## Zr₃NiO (space group Cmcm)
GGA-PBEsol results
volume: 15.6 Å³/atom

## (311)-oriented Mg₃Ni₂₀B₆ surface (space group Fm3̄m), nonmagnetic calculation
r2SCAN meta-GGA results
surface energy: 2.43 J/m2

## Y₂PdGe₃ (space group Pmm2)
r2SCAN meta-GGA results
nearest neighbours (Pd–Ge): 2.41 Å
nearest neighbours (Ge–Ge): 2.44 Å
nearest neighbours (Y–Ge): 3.07 Å
nearest neighbours (Y–Pd): 3.07 Å

## InGaP₂(100) [P4̄m2] [zincblende (110)] with a CuBr(110) [F4̄3m] overlayer
r2SCAN+rVV10 with HSE06 band edges results
remark: not checked against measurements
valence offset (film less substrate): -0.24 eV
conduction offset (film less substrate): 0.17 eV

## NaCaMnO₄ (space group Pnma)
r2SCAN+U, Reuss's bound at 300 K results
Reuss bulk modulus at 300 K by r2SCAN+U: 65.0 GPa

## Ba₆Mg₁₁F₃₄ (space group P1̄)
r2SCAN meta-GGA results
mean Bader charge (Ba): 1.75 e
mean Bader charge (Mg): 1.79 e
mean Bader charge (F): -0.89 e

## AgCd₂GaS₄ (space group I4̄2m), Ga vacancy (VGa), optimal growth conditions for forming the defect
r2SCAN with HSE06 band edges results
remark: further charges may be stable
formation energy with Fermi level at valence band top (charge +3): 1.26 eV
formation energy with Fermi level at valence band top (charge +2): 1.47 eV
formation energy with Fermi level at valence band top (charge +1): 1.87 eV
formation energy with Fermi level at valence band top (charge 0): 2.55 eV
formation energy with Fermi level at valence band top (charge -1): 3.60 eV
formation energy with Fermi level at valence band top (charge -2): 5.32 eV

## NiPt₆Cu (space group P4/mmm)
r2SCAN meta-GGA results
net magnetic moment: 0.00 μB/atom

## NiBrCl₂ (space group P1̄)
r2SCAN+U+rVV10 results
net magnetic moment: 0.50 μB/atom

## CaAg₃In₂ (space group C2/m)
r2SCAN meta-GGA results
formation energy: -0.26 eV/atom

## LaSc₅Al₄ (space group P4/mmm)
r2SCAN meta-GGA results
interband ε2 (0.5 eV): 49
interband ε2 (0.75 eV): 33
interband ε2 (1 eV): 33
interband ε2 (1.25 eV): 30
interband ε2 (1.5 eV): 32
interband ε2 (2 eV): 27

## PdAgAu₂ (space group P4/mmm)
r2SCAN meta-GGA results
plasma frequency: 7.10 eV
rms Fermi velocity: 11.2 ×10⁵ m/s
resistivity times mean free path: 11.1 ×10⁻¹⁶ Ω m²
lowest plasma frequency: 6.61 eV
highest plasma frequency: 7.34 eV
resistivity times mean free path along best axis: 10.7 ×10⁻¹⁶ Ω m²

## ScVTe₂O₈ (space group P2₁/c), O vacancy (Vac_O), Wyckoff position 4e (0.24, 0.57, 0.86), at the chemical potential limit most favorable to the defect
r2SCAN+rVV10 with HSE06 band edges results
formation energy with Fermi level in mid gap: 0.52 eV

## CsLiTcBr₆ (space group P312)
r2SCAN+rVV10 results
mean electron effective mass: 8.80 m_e

## Ba₂GaGeN (space group P2₁/m)
r2SCAN+rVV10 results
energy above hull: 0.0 meV/atom
cohesive energy: 4.06 eV/atom
density: 5.39 g/cm³

## Sc₃Rh₂Si₂ (space group Pbcm)
r2SCAN meta-GGA results
states at the Fermi level per eV per atom of its element (Sc 3d): 0.80
states at the Fermi level per eV per atom of its element (Rh 4d): 0.28
states at the Fermi level per eV per atom of its element (Si 3p): 0.27

## SnS2 (space group Fd-3m), Y on Sn's site
r2SCAN, against HSE06's band edges results
defect's donor level, below the conduction-band bottom: 1.33 eV
defect's acceptor level, above the valence-band top: 0.75 eV
defect's deepest level, from the nearer band edge: 0.75 eV

## FeCo2Ni9 (space group P4/mmm), at 2 GPa
SevenNet-0 (machine-learned potential) results
volume: 10.8 Å³/atom

## FePt2Cu2 (space group C2/m)
r2SCAN meta-GGA results
mean Bader charge (Fe): 0.85 e
mean Bader charge (Pt): -0.64 e
mean Bader charge (Cu): 0.22 e

## Ti₈ON₃ (space group Cmmm)
r2SCAN meta-GGA results
volume: 12.2 Å³/atom

## TaO(AsO₄) (space group P4/n)
r2SCAN meta-GGA results
volume: 12.4 Å³/atom

## Ta₂GaC (space group R3m)
r2SCAN meta-GGA results
states at Fermi level with spin-orbit coupling: 0.38 per eV per atom

## CsRbZnSn (space group P2₁/m)
r2SCAN meta-GGA results
hole mass (along b): 1.4 m_e
hole mass (at 4° from a): 1.5 m_e
hole mass (at 4° from the normal to the ab plane): 4.4 m_e

## Pm-3m RbGeI3(100) on Pm-3m PbTiO3(100)
r2SCAN+rVV10 with HSE06 band edges results
valence offset (film less substrate): 3.40 eV
conduction offset (film less substrate): 1.06 eV